Computed values

La4Ru2Zn in R-3m was studied in DFT-r2SCAN, where its volume-specific absorption cross-section σ_abs/V of a small sphere in H₂O (400–700 nm) equals 13 μm²/μm³ and its volume-specific absorption cross-section σ_abs/V of a small sphere in H₂O (700–1350 nm) equals 5.9 μm²/μm³.